Simulation summary

r²SCAN+rVV10 predicts that non-crystalline InAsSe (atomic ratio In:As:Se = 6:34:60) (remark: a learned potential made the glass) has a vibrational entropy (300 K) of 5.09 k_B per atom and an E_ZPE of 25.5 meV per atom.
r²SCAN+rVV10 gives non-crystalline SnTeSe (atomic ratio Sn:Te:Se = 15:78:7) (remark: a learned potential made the glass) a vibrational entropy (300 K) of 6.17 k_B per atom and an E_ZPE of 16.4 meV per atom.
r²SCAN+rVV10 predicts that non-crystalline Si25Al5.8Ge3.4O65.7 (remark: a learned potential made the glass; the cells have voids) has a vibrational entropy (300 K) of 1.77 k_B per atom and an E_ZPE of 100 meV per atom.
r²SCAN+rVV10 predicts that non-crystalline In20.2Sn16.5O63.3 (remark: a learned potential made the glass) has a vibrational entropy (300 K) of 2.55 k_B per atom and an E_ZPE of 64.4 meV per atom.
r²SCAN+rVV10 gives non-crystalline Si22.2K13.3Na8.9O55.6 (remark: a learned potential made the glass) a vibrational entropy (300 K) of 2.42 k_B per atom and an E_ZPE of 82.1 meV per atom.
r²SCAN+rVV10 predicts that non-crystalline BN (atomic ratio B:N = 76:24, mass density 2.393 g cm⁻³) (remark: a learned potential made the glass) has a vibrational entropy (300 K) of 0.873 k_B per atom and an E_ZPE of 129 meV per atom.
r2SCAN meta-GGA predicts that a-FeZrSi (atomic ratio Fe:Zr:Si = 74:12:14) (remark: a learned potential made the glass) has a vibrational entropy (300 K) of 3.46 k_B per atom and an E_ZPE of 38.5 meV per atom.
r2SCAN meta-GGA gives a-FeNbCrSc (atomic ratio Fe:Nb:Cr:Sc = 58:20:11:11) (remark: a learned potential made the glass) a vibrational entropy (300 K) of 3.82 k_B per atom and an E_ZPE of 33.5 meV per atom.
r²SCAN+rVV10 gives non-crystalline SiC:H (34 at.% Si, 52 at.% C and 14 at.% H, mass density 2.204 g cm⁻³) (remark: a learned potential made the glass) a vibrational entropy (300 K) of 1.103 k_B per atom and an E_ZPE of 134 meV per atom.
r²SCAN+rVV10 gives amorphous Ti53Nb37La10 oxide (remark: a learned potential made the glass) a vibrational entropy (300 K) of 2.26 k_B per atom and an E_ZPE of 71.8 meV per atom.
r²SCAN+rVV10 predicts that non-crystalline Si–Sr–B–O–N (25.4 at.% Si, 10.3 at.% Sr, 7.3 at.% B, 26.2 at.% O and 30.7 at.% N) (remark: a learned potential made the glass) has a vibrational entropy (300 K) of 1.78 k_B per atom and an E_ZPE of 101 meV per atom.
r²SCAN+rVV10 gives non-crystalline Si–B–Al–O–N (21.4 at.% Si, 11.7 at.% B, 4.5 at.% Al, 53.1 at.% O and 9.4 at.% N) (remark: a learned potential made the glass) a vibrational entropy (300 K) of 1.56 k_B per atom and an E_ZPE of 112 meV per atom.
r²SCAN+rVV10 predicts that amorphous Zr37Hf27Ti19La17 oxide (remark: a learned potential made the glass) has a vibrational entropy (300 K) of 2.41 k_B per atom and an E_ZPE of 66.7 meV per atom.
r²SCAN+rVV10 gives non-crystalline Al22.6Hf14.5O62.9 (remark: a learned potential made the glass) a vibrational entropy (300 K) of 1.94 k_B per atom and an E_ZPE of 81.2 meV per atom.
r²SCAN+rVV10 predicts that amorphous Zn61Sn32Al7 oxide (remark: a learned potential made the glass) has a vibrational entropy (300 K) of 2.56 k_B per atom and an E_ZPE of 64.2 meV per atom.
r²SCAN+rVV10 gives non-crystalline GeTeSe (atomic ratio Ge:Te:Se = 10:77:13) (remark: a learned potential made the glass) a vibrational entropy (300 K) of 5.95 k_B per atom and an E_ZPE of 18.7 meV per atom.
r²SCAN+rVV10 predicts that amorphous Zr47La28Y25 oxide (remark: a learned potential made the glass) has a vibrational entropy (300 K) of 2.59 k_B per atom and an E_ZPE of 60.6 meV per atom.
r²SCAN+rVV10 gives amorphous Zn42Sn27Ge18Al13 oxide (remark: a learned potential made the glass) a vibrational entropy (300 K) of 2.39 k_B per atom and an E_ZPE of 70.1 meV per atom.
r²SCAN+rVV10 predicts that non-crystalline SrTiO3 (remark: a learned potential made the glass) has a vibrational entropy (300 K) of 2.62 k_B per atom and an E_ZPE of 64.2 meV per atom.
r²SCAN+rVV10 gives non-crystalline GeSiS (atomic ratio Ge:Si:S = 14:36:50) (remark: a learned potential made the glass) a vibrational entropy (300 K) of 3.18 k_B per atom and an E_ZPE of 51.3 meV per atom.
r2SCAN meta-GGA predicts that amorphous Fe68B16Ni10Mo4Si2 (remark: a learned potential made the glass) has a vibrational entropy (300 K) of 3.13 k_B per atom and an E_ZPE of 46.1 meV per atom.
r²SCAN+rVV10 predicts that amorphous Al74Y16B10 oxynitride with 49% N (remark: a learned potential made the glass) has a vibrational entropy (300 K) of 1.65 k_B per atom and an E_ZPE of 91.7 meV per atom.
r²SCAN+rVV10 predicts that non-crystalline Zr29.7Hf3.7O66.7 (remark: a learned potential made the glass) has a vibrational entropy (300 K) of 2.29 k_B per atom and an E_ZPE of 67.8 meV per atom.
r²SCAN+rVV10 predicts that amorphous Si88Zr12 oxynitride with 78% N (remark: a learned potential made the glass) has a vibrational entropy (300 K) of 1.38 k_B per atom and an E_ZPE of 105 meV per atom.